Calculated properties

r2SCAN+rVV10 gives RbKAs2S4 in C2 a hull distance of 44 meV/atom, a crystal binding energy relative to isolated atoms of 3.26 eV per atom and a mass density of 2.87 g/cc.
DFT-r2SCAN gives MgCr$_{4}$S$_{8}$ in R3m, #160 a formation enthalpy of -0.98 eV per atom.
PET-OMat-S+D3(BJ) (machine-learned potential) predicts that Bi$_{4}$Te$_{4}$I$_{3}$Cl in Cm, #8 has a formation enthalpy of -0.54 eV per atom.
r2SCAN+U gives KFe$_{3}$Mo$_{2}$O$_{11}$ in P321, #150 a magnetic moment per atom of 0.00 μB/atom.